First-principles data

r²SCAN predicts that BaGaGe (space group P-6m2) (on the lattice of BaAuGe) has a density of states within about 0.2 eV of the Fermi level of 0.493 states/eV per atom, a mean Fermi velocity of 5.587 10⁵ m/s, a Drude plasma energy (mean over directions) of 4.041 eV, a Drude plasma energy (in the basal plane) of 4.666 eV, a Drude plasma energy (along c) of 2.333 eV and a resistivity times mean free path, ρλ (mean over directions) of 18.97 10⁻¹⁶ Ω m². r²SCAN predicts that YB2C2 (space group P4/mbm) (on the lattice of LaB2C2) has a density of states within about 0.2 eV of the Fermi level of 0.197 states/eV per atom. AM05 gives Cs2RuCl5Br (space group I4mm) (+1.5% uniaxial strain along [100], other dimensions held) a density of states within about 0.2 eV of the Fermi level of 0.777 states/eV per atom, a spin polarisation near the Fermi level of -99.99 % and a largest spin moment on one atom of 1.414 μB. GGA-PBEsol predicts that BaSr3Co2Pd2N2 (space group Fmmm) ((010)-plane biaxial strain: +0.5%) has a density of states within about 0.2 eV of the Fermi level of 0.435 states/eV per atom, an energy relative to the unstrained cell of 0.671 meV/atom and a mean in-plane stress, positive in tension of 1.038 GPa.